[r2SCAN+rVV10] triclinic La₆PtI₁₀ (space group P1̄): unit-cell volume = 713.2 Å³, number of atoms in the cell = 17
[r2SCAN meta-GGA] cubic Cu₃As (space group Pm3̄m): unit cell volume (Z = 1) = 50.92 Å³, volume per atom = 12.73 Å³
[PET-OMAD-S (machine-learned potential)] Ag2O (space group Pnma): unit cell volume = 165.9 Å³, number of atoms in the cell = 12
[r2SCAN+rVV10] orthorhombic GeO₂ (space group Pnma): cell volume (Z = 4) = 119.6 Å³
[r2SCAN meta-GGA] rhombohedral CsICl₂ (space group R3̄m): cell volume V (hexagonal axes, Z = 3) = 435.2 Å³, volume per atom = 36.27 Å³
[MACE-MPA-0 (machine-learned potential)] tetragonal CaZn₂WAs₄ (space group I4̄2m): cell volume = 420.5 Å³, number of formula units Z = 2
[r2SCAN meta-GGA] tetragonal CaHfN₂ (space group I4₁/amd): unit cell volume (16 atoms) = 205.8 Å³
[revTPSS] hexagonal delafossite ScCuO₂: cell volume (Z = 2) = 103.5 Å³, volume per atom = 12.94 Å³
[DFT (PBEsol)] L10 NiFe (space group P4/mmm): unit cell volume = 21.57 Å³, number of atoms in the cell = 2
[r2SCAN+rVV10] monoclinic Pb₂CdO₂BrCl (space group Cm): cell volume V (Z = 2) = 310.0 Å³
[r2SCANh] orthorhombic Ag₄₇RhS₂₄ (space group Amm2): unit cell volume = 2962 Å³, number of formula units Z = 2
[PBEsol+D3] Rb2MgHgF6 (space group Fm-3m): volume of the conventional unit cell = 624.9 Å³, number of formula units Z = 4
[MACE-MPA-0 (machine-learned potential)] Co3FeSi4 (space group R3): cell volume V (hexagonal axes) = 256.3 Å³, number of formula units Z = 3
[r2SCAN meta-GGA] Ca4In (space group I4/m): volume of the unit cell (10 atoms) = 370.5 Å³
[DFT (PBEsol)] Ag3AsS3 (space group R3c): unit cell volume (hexagonal axes, Z = 6) = 859.2 Å³
[DFT-LDA] cubic AgCuNiAl (space group F4̄3m): cell volume V = 202.0 Å³, number of atoms in the cell = 16
[DFT (PBEsol)] trigonal Bi₂SbTe₃ (space group P3̄m1): unit cell volume = 187.2 Å³, number of atoms in the cell = 6
[rVV10] trigonal ZrSn₂S₃Se₃ (space group P3m1): volume of the conventional unit cell (Z = 1) = 225.6 Å³
[r2SCAN meta-GGA] Sc4FeRu3In4 (space group Imm2) (remark: doubtful: a missing or small moment may come from starting with too little spin, or none): volume of the unit cell (24 atoms) = 429.4 Å³
[r2SCAN+rVV10] monoclinic LaYIn₂Bi₄ (space group Pm): cell volume (Z = 1) = 241.0 Å³
[r2SCAN meta-GGA] trigonal Au₄In₃Pb₃ (space group P3m1): cell volume V = 251.8 Å³, number of atoms in the cell = 10
[DFT (PBE)] tetragonal CrNbC₂ (space group P4/mmm): unit cell volume (4 atoms) = 41.25 Å³
[r2SCAN meta-GGA] MgGa2Se2Te2 (space group P1): cell volume (Z = 1) = 203.5 Å³
[HSE06 hybrid DFT] rhombohedral Cs₈NaLi₃Ge₁₂As₄ (space group R3): unit-cell volume (hexagonal axes) = 2767 Å³, number of formula units Z = 3
[r2SCANh] triclinic Ba₅BiIr₄O₁₈ (space group P1): conventional cell volume = 437.6 Å³, number of atoms in the cell = 28, volume per atom = 15.63 Å³
[HSE06+D3] InGaTe2 (space group R3m): unit cell volume (hexagonal axes) = 373.7 Å³, number of formula units Z = 3, volume per atom = 31.14 Å³
[HSE06 hybrid DFT] monoclinic Ag₂HgSiSeTe₃ (space group Cm): volume of the unit cell (Z = 2) = 483.3 Å³
[r2SCAN+rVV10] monoclinic SrO₂ (space group C2/c): conventional cell volume (12 atoms) = 175.1 Å³
[r2SCAN meta-GGA] orthorhombic Mg₂TiO₄ (space group Imma): conventional cell volume = 598.6 Å³, number of atoms in the cell = 56, volume per atom = 10.69 Å³
[PET-OMAD-S (machine-learned potential)] trigonal CdHgTe₂ (space group P3m1): volume of the conventional unit cell = 137.7 Å³, number of formula units Z = 1
[r2SCAN+rVV10] Tl4Ge7S3 (space group P-3m1): unit-cell volume = 730.8 Å³, number of atoms in the cell = 28, volume per atom = 26.10 Å³
[r2SCAN meta-GGA] rhombohedral Ga₅N₂PAs₂ (space group R3m): cell volume V (hexagonal axes) = 524.2 Å³, number of atoms in the cell = 30